tetragonal AgPt [P4/nmm] was studied in r²SCAN (remark: without LO-TO splitting), where its highest phonon wavenumber at q = 0 (without LO–TO splitting) equals 179 cm⁻¹.

Within r2SCAN+rVV10, rhombohedral InHf4S8 [R-3m] is found to have a net spin moment of 0.00 μB/atom.

Within r2SCAN with HSE06 band edges, trigonal Cu2InGaO4 [P-3m1] is found to have a p-type doping limit above the VBM of -0.43 eV and an EC − EF at the n-type dopability limit of 0.74 eV.

Within HSE, tetragonal Ti2CuGe [P4/mmm] (lattice fixed to that of Ti2CuSn) is found to have an average DOS within approximately ±0.2 eV of the Fermi level of 0.764 states/eV per atom and an average band velocity magnitude at EF of 3.329 10⁵ m/s.

monoclinic Li4Ca2MgSi2N6 [C2/m] was studied in r²SCAN, where its mean force-constant self-term for Li equals 83 N/m, its mean force-constant self-term for Ca equals 161 N/m, its mean force-constant self-term for Mg equals 140 N/m, its mean force-constant self-term for Si equals 528 N/m and its mean force-constant self-term for N equals 257 N/m.

monoclinic CsFe2Br8 [C2/m] was studied in r2SCAN+U+rVV10, where its PDOS(EF) of iron 3d orbitals per eV per atom of Fe equals 0.021 and its PDOS(EF) of bromine 4p orbitals per eV per atom of Br equals 0.15.

Within SevenNet-l3i5 (machine-learned potential), Sn3Si7 [I-4m2] (-1.5% uniaxial strain along [110]) (remark: without LO-TO splitting) is found to have a highest phonon wavenumber at q = 0 (without LO–TO splitting) of 433 cm⁻¹.

triclinic C13H10N2O3 [P-1] was studied in r2SCAN+rVV10, where its cell volume per atom equals 9.2 Å³ per atom.

Within r2SCAN+rVV10, orthorhombic Au3SeF [Pmma] is found to have a cell volume per atom of 24.8 Å³ per atom.

A C interstitial in T2-MgAl2C2 [P-3m1] (at the allowed chemical potentials that minimize its formation energy) was studied in r2SCAN with HSE06 band edges, where its energy of formation for net charge +2 with the electron chemical potential at the VBM equals 2.11 eV, its energy of formation for net charge +1 with the electron chemical potential at the VBM equals 2.82 eV, its energy of formation for net charge 0 with the electron chemical potential at the VBM equals 3.87 eV, its energy of formation for net charge -1 with the electron chemical potential at the VBM equals 5.45 eV and its energy of formation for net charge -2 with the electron chemical potential at the VBM equals 7.36 eV.

Within GGA-PBEsol, Fe2PtNi5 [Cmmm] (+0.5% biaxial strain in the (001) plane) is found to have a net spin moment of 1.17 μB/atom.

Zr5Ni2Rh [I4/mcm] was studied in r²SCAN, where its imaginary dielectric function ε2 (interband only) at 3 eV equals 16 and its imaginary dielectric function ε2 (interband only) at 5 eV equals 9.0.

Within r²SCAN, Co2Ni5Ir [Immm] is found to have a magnetisation μ0M of 1.06 T and a Fermi-level spin polarization of -62 %.

triclinic Se2S [P1] (-3.6% (001) biaxial strain, out-of-plane dimension fixed) was studied in HSE06+D3, where its calculated band gap Eg equals 2.24 eV.

Within r2SCAN+U, rhombohedral MnHfF6 [R-3] is found to have a Mn root mean square displacement (1D RMSD) at 0 K of 0.045 Å, a Hf root mean square displacement (1D RMSD) at 0 K of 0.033 Å and a F root mean square displacement (1D RMSD) at 0 K of 0.073 Å.

Within optB88-vdW, TiSnSe2Te2 [C2/m] is found to have a lowest Γ-point phonon frequency excluding acoustic modes (imaginary reported as negative) of 36.62 cm⁻¹.